Compound, Space group, Functional, Result
tetragonal Ti3Mn2Fe, "P4/mmm, no. 123", r2SCAN meta-GGA, interband ε2 (0.5 eV) 81; interband ε2 (0.75 eV) 46; interband ε2 (1 eV) 29; interband ε2 (1.25 eV) 23; interband ε2 (1.5 eV) 19; interband ε2 (2 eV) 16
monoclinic Sr3Pt2Sb4, "C2/m, no. 12", r2SCAN+rVV10, interband ε2 (3 eV) 14; interband ε2 (5 eV) 6.8
tetragonal Sc5Zn4Ga, "P4/mmm, no. 123", r2SCAN meta-GGA, interband ε2 (3 eV) 13; interband ε2 (5 eV) 7.9
rhombohedral Mo2AlC, "R3m, no. 160", r2SCAN meta-GGA, interband ε2 (0.5 eV) 21; interband ε2 (0.75 eV) 15; interband ε2 (1 eV) 23; interband ε2 (1.25 eV) 31; interband ε2 (1.5 eV) 24; interband ε2 (2 eV) 16
trigonal Ba2PtIn6, "P-3m1, no. 164", r2SCAN meta-GGA, interband ε2 (3 eV) 10; interband ε2 (5 eV) 4.8
tetragonal Ti3Zn5, "I4/mmm, no. 139", r2SCAN meta-GGA, interband ε2 (0.5 eV) 43; interband ε2 (0.75 eV) 32; interband ε2 (1 eV) 32; interband ε2 (1.25 eV) 28; interband ε2 (1.5 eV) 28; interband ε2 (2 eV) 22
tetragonal Y2Rh4Pt2B, "I4/mmm, no. 139", r2SCAN meta-GGA, interband ε2 (0.5 eV) 49; interband ε2 (0.75 eV) 32; interband ε2 (1 eV) 28; interband ε2 (1.25 eV) 20; interband ε2 (1.5 eV) 15; interband ε2 (2 eV) 23
tetragonal LiRhP, "P4/nmm, no. 129", r2SCAN meta-GGA, interband ε2 (0.5 eV) 21; interband ε2 (0.75 eV) 22; interband ε2 (1 eV) 14; interband ε2 (1.25 eV) 8.5; interband ε2 (1.5 eV) 5.5; interband ε2 (2 eV) 7.0
monoclinic CuAsSe2, "Cm, no. 8", r2SCAN+rVV10, interband ε2 (3 eV) 11; interband ε2 (5 eV) 7.3
monoclinic gold monosulfide, "C2/c, no. 15", r2SCAN meta-GGA, interband ε2 (3 eV) 8.4; interband ε2 (5 eV) 7.0
ScTiSi2, Amm2, r2SCAN meta-GGA, interband ε2 (3 eV) 14; interband ε2 (5 eV) 10
orthorhombic BaSr5Ag6, "Cmmm, no. 65", r2SCAN meta-GGA, interband ε2 (0.5 eV) 20; interband ε2 (0.75 eV) 5.7; interband ε2 (1 eV) 3.9; interband ε2 (1.25 eV) 3.4; interband ε2 (1.5 eV) 3.3; interband ε2 (2 eV) 7.9
monoclinic BaAu2Zn3, "C2/m, no. 12", r2SCAN meta-GGA, interband ε2 (0.5 eV) 89; interband ε2 (0.75 eV) 68; interband ε2 (1 eV) 45; interband ε2 (1.25 eV) 34; interband ε2 (1.5 eV) 23; interband ε2 (2 eV) 15
tetragonal Sr2Ga3Al5, "P-4m2, no. 115", r2SCAN meta-GGA, interband ε2 (0.5 eV) 30; interband ε2 (0.75 eV) 18; interband ε2 (1 eV) 19; interband ε2 (1.25 eV) 20; interband ε2 (1.5 eV) 23; interband ε2 (2 eV) 33
tetragonal Na4LiBi5, "P4/mmm, no. 123", r2SCAN+rVV10, interband ε2 (0.5 eV) 23; interband ε2 (0.75 eV) 5.2; interband ε2 (1 eV) 1.5; interband ε2 (1.25 eV) 1.6; interband ε2 (1.5 eV) 0.72; interband ε2 (2 eV) 0.49
tetragonal VNi15Ge4, "P4/mmm, no. 123", r2SCAN meta-GGA, interband ε2 (3 eV) 12; interband ε2 (5 eV) 7.8
Au3Zn2Al2, C2/m, r2SCAN meta-GGA, interband ε2 (0.5 eV) 42; interband ε2 (0.75 eV) 48; interband ε2 (1 eV) 35; interband ε2 (1.25 eV) 25; interband ε2 (1.5 eV) 20; interband ε2 (2 eV) 17
orthorhombic Cu2ZnAl, "Pmm2, no. 25", r2SCAN meta-GGA, interband ε2 (3 eV) 19; interband ε2 (5 eV) 5.5
tetragonal Ba2Au5Ga2, "P4/mmm, no. 123", r2SCAN meta-GGA, interband ε2 (3 eV) 11; interband ε2 (5 eV) 5.0
tetragonal MgBi2, "I4/mmm, no. 139", r2SCAN+rVV10, interband ε2 (0.5 eV) 26; interband ε2 (0.75 eV) 31; interband ε2 (1 eV) 21; interband ε2 (1.25 eV) 14; interband ε2 (1.5 eV) 14; interband ε2 (2 eV) 12
TaRh4Zn3, P4/mmm, r2SCAN meta-GGA, interband ε2 (3 eV) 20; interband ε2 (5 eV) 8.7
GeTeSe, C2/m, r2SCAN+rVV10, interband ε2 (3 eV) 8.1; interband ε2 (5 eV) 9.1
cubic LiCu2Ge, "Fm-3m, no. 225", r2SCAN meta-GGA, interband ε2 (3 eV) 16; interband ε2 (5 eV) 6.3
orthorhombic TlAuBr3, "Cmc2_1, no. 36", r2SCAN+rVV10, interband ε2 (0.5 eV) 0.03; interband ε2 (0.75 eV) 0.00; interband ε2 (1 eV) 0.01; interband ε2 (1.25 eV) 0.20; interband ε2 (1.5 eV) 0.45; interband ε2 (2 eV) 2.0